{"formula": "antifluorite potassium selenide", "case": "at p = 4 GPa", "xc": "DFT-PBEsol", "lowest q = 0 optical phonon frequency ν_opt (minus sign if imaginary) [cm^-1]": 148.4, "average κL at 300 K [W m⁻¹ K⁻¹]": 5.407, "directionally averaged lattice thermal conductivity at 300 K without isotope scattering [W m⁻¹ K⁻¹]": 5.485}
{"formula": "ZnIn2", "sg": "Fm-3m", "xc": "DFT-PBE", "lowest q = 0 optical phonon frequency ν_opt (minus sign if imaginary) [cm^-1]": 101.5}
{"formula": "YAg2Sn", "sg": "Fm-3m", "xc": "DFT (LDA)", "lowest q = 0 optical phonon frequency ν_opt (minus sign if imaginary) [cm^-1]": 96.97}
{"formula": "RhAl3", "sg": "Pm-3m", "xc": "DFT-r2SCAN", "lowest q = 0 optical phonon frequency ν_opt (minus sign if imaginary) [cm^-1]": 146.9, "electron-phonon coupling constant λ": 0.300, "mean free path of electrons at 300 K [nm]": 12.25}
{"formula": "TiAlN2", "sg": "P4/mmm", "xc": "PET-OMAD-S (machine-learned potential)", "lowest q = 0 optical phonon frequency ν_opt (minus sign if imaginary) [cm^-1]": 279.6}
{"formula": "Ca2PI", "sg": "R-3m", "case": "-2.4% isotropic strain within the (11-20) plane", "xc": "DFT-PBEsol", "lowest q = 0 optical phonon frequency ν_opt (minus sign if imaginary) [cm^-1]": 76.43, "average κL at 300 K [W m⁻¹ K⁻¹]": 3.007, "basal-plane (⊥ c) lattice thermal conductivity at T = 300 K [W m⁻¹ K⁻¹]": 3.397, "lattice thermal conductivity κL along c at 300 K [W m⁻¹ K⁻¹]": 2.228, "directionally averaged lattice thermal conductivity at 300 K without isotope scattering [W m⁻¹ K⁻¹]": 3.018}
{"formula": "Co2Ni2GeSi3", "sg": "Pm", "xc": "SevenNet-l3i5 (machine-learned potential)", "lowest q = 0 optical phonon frequency ν_opt (minus sign if imaginary) [cm^-1]": 136.4}
{"formula": "GaInN2", "sg": "R-3m", "xc": "DFT-PBEsol", "lowest q = 0 optical phonon frequency ν_opt (minus sign if imaginary) [cm^-1]": 126.4, "average κL at 300 K [W m⁻¹ K⁻¹]": 4.936, "basal-plane (⊥ c) lattice thermal conductivity at T = 300 K [W m⁻¹ K⁻¹]": 4.727, "lattice thermal conductivity κL along c at 300 K [W m⁻¹ K⁻¹]": 5.352, "directionally averaged lattice thermal conductivity at 300 K without isotope scattering [W m⁻¹ K⁻¹]": 4.944}
{"formula": "TiTaAl2", "sg": "Pmmm", "xc": "PET-OMat-S (machine-learned potential)", "lowest q = 0 optical phonon frequency ν_opt (minus sign if imaginary) [cm^-1]": 90.81}
{"formula": "TlGaPAs", "sg": "R3m", "xc": "DFT (LDA)", "lowest q = 0 optical phonon frequency ν_opt (minus sign if imaginary) [cm^-1]": 44.38}
{"formula": "tetragonal PbTiO3", "sg": "P4mm", "case": "-1.6% biaxial strain in the (001) plane", "xc": "DFT-PBEsol", "lowest q = 0 optical phonon frequency ν_opt (minus sign if imaginary) [cm^-1]": 99.28, "average κL at 300 K [W m⁻¹ K⁻¹]": 5.504, "basal-plane (⊥ c) lattice thermal conductivity at T = 300 K [W m⁻¹ K⁻¹]": 6.490, "lattice thermal conductivity κL along c at 300 K [W m⁻¹ K⁻¹]": 3.533, "directionally averaged lattice thermal conductivity at 300 K without isotope scattering [W m⁻¹ K⁻¹]": 5.517, "experimental value": "unstrained PbTiO3 (P4mm): thermal conductivity = 2 W/(m K) (single crystal)"}
{"formula": "SrHgO2", "sg": "R-3m", "xc": "DFT-PBE", "lowest q = 0 optical phonon frequency ν_opt (minus sign if imaginary) [cm^-1]": 87.76}
{"formula": "full-Heusler LiPd2Ge", "xc": "PET-MAD-S 1.6 (machine-learned potential)", "lowest q = 0 optical phonon frequency ν_opt (minus sign if imaginary) [cm^-1]": 118.4}
{"formula": "ZnCS3", "sg": "R-3c", "xc": "DFT-PBEsol", "lowest q = 0 optical phonon frequency ν_opt (minus sign if imaginary) [cm^-1]": -56.17}
{"formula": "rocksalt zirconium nitride", "sg": "Fm-3m", "case": "-1.5% isotropic strain within the (001) plane", "xc": "PET-OMat-S (machine-learned potential)", "lowest q = 0 optical phonon frequency ν_opt (minus sign if imaginary) [cm^-1]": 447.1}
{"formula": "AlPN2", "sg": "P-4m2", "xc": "DFT-PBEsol", "lowest q = 0 optical phonon frequency ν_opt (minus sign if imaginary) [cm^-1]": -414.7}